We ran BLYP on Zn2SSe in Pm and found that its theoretical max. energy gap near EF is 1.557 eV and its theoretical E_LUMO − E_HOMO is 1.557 eV.
When tetragonal TiIr is calculated with RPA@r2SCAN, the formation energy from the elements is -0.88 eV/atom.
When cubic LiPt7 in Fm-3m, no. 225 is calculated with r2SCAN with the coupling to phonons, the electronic specific heat coefficient γ calculated with r2SCAN is 32.57 mJ/(mol K²).
When the Mg vacancy (V_Mg) in triclinic dimagnesium diborate in P-1, no. 2 (2i, frac. coords. 0.27 0.63 0.9, growth conditions minimizing the defect's E_form) is calculated with r2SCAN with HSE06 band edges (remark: further charges may be stable), the formation energy in the +3 charge state with the Fermi level at the valence band maximum is 4.83 eV, the formation energy in the +2 charge state with the Fermi level at the valence band maximum is 4.89 eV, the formation energy in the -1 charge state with the Fermi level at the valence band maximum is 5.50 eV and the formation energy in the -2 charge state with the Fermi level at the valence band maximum is 8.16 eV.
We ran HSE on monoclinic NbCuAu7In in Cm, no. 8 and found that its formation energy from the elements is -0.07 eV/atom.
We ran r2SCAN+rVV10 shifted to the HSE06 gap on CsCrP2SeS6 in C2 and found that its long-wavelength refractive index is 2.26, its ε∞ is 5.10, its n at 589 nm is 2.38, its zero-frequency electronic birefringence Δn(0) is 0.216, its birefringence at 589 nm is 0.280 and its Abbe number Vd is 13.
When monoclinic BaPb2MnCl8 in P2/m, no. 10 is calculated with r2SCAN+U+rVV10, the E_above_hull is 92 meV/atom, the calculated density is 4.11 g/cm³ and the formation energy with SOC is -1.697 eV/atom.
We ran GGA-PBEsol on orthorhombic BeCd3TeS3 in Amm2, no. 38 and found that its electron effective mass is 0.15 m_0.
We ran r2SCAN+rVV10 shifted to the HSE06 gap on orthorhombic KPtPaTe3 in Cmcm, no. 63 and found that its theoretical absorption onset relative to the band gap is 0.23 eV, its energy at which direct absorption first reaches 10 per micrometre is 1.68 eV, its α_dir(589 nm) is 28 per μm and its limiting efficiency of a 0.5-micrometre-thick solar cell based on the direct absorption spectrum is 25.4 %.
When FeB-type zirconium monogermanide(001) (5.4-Å-thick slab) is calculated with r2SCAN+SOC, the N(E) within ~0.2 eV of EF is 0.515 states/eV per atom.
We ran r2SCAN+rVV10 on tetragonal CsNa2SbS4 in I-42m, no. 121 and found that its E_above_hull is 3 meV/atom, its E_coh per atom is 3.27 eV/atom, its calculated density is 3.04 g/cm³ and its formation energy with SOC is -1.002 eV/atom.
When orthorhombic BaPdAs2 in Cmcm, no. 63 is calculated with r²SCAN, the electron occupation of the 4p subshell per arsenic atom is 3.9 and the occupied As 4p band center relative to the Fermi level is -2.99 eV.
When the As vacancy (V_As) in zircon-type holmium(III) arsenate (Δμ at the growth limit of lowest defect ΔHf) is calculated with r2SCAN with HSE06 band edges, the formation energy in the +2 charge state with the Fermi level at the valence band maximum is 1.61 eV, the formation energy in the +1 charge state with the Fermi level at the valence band maximum is 3.33 eV, the formation energy in the 0 charge state with the Fermi level at the valence band maximum is 6.46 eV, the formation energy in the -1 charge state with the Fermi level at the valence band maximum is 9.87 eV and the formation energy in the -2 charge state with the Fermi level at the valence band maximum is 13.80 eV.
When tetragonal Cu2InSnS4 in I-42m, no. 121 is calculated with r²SCAN, the density of states at the Fermi level with spin-orbit coupling is 0.38 per eV per atom.
We ran PET-OMat-S (machine-learned potential) on cubic Ca6ZrS8 in Fm-3m, no. 225 and found that its lowest Γ-point phonon frequency excluding acoustic modes (imaginary reported as negative) is 102.5 cm-1.
We ran r2SCAN shifted to the HSE06 gap on Tm2H4S in R-3m and found that its long-wavelength refractive index is 2.59, its ε∞ is 6.73, its n at 589 nm is 3.04, its zero-frequency electronic birefringence Δn(0) is 0.180, its birefringence at 589 nm is 0.598 and its energy at which direct absorption first reaches 1 per micrometre is 2.10 eV.